RbKSiTe₂Se (space group C2/m) | r2SCAN+rVV10 | calculated minimum direct band gap with spin-orbit coupling: 1.11 eV
Ti3Sn2O10 (space group Cmm2) | r²SCAN | calculated minimum direct band gap with spin-orbit coupling: 2.20 eV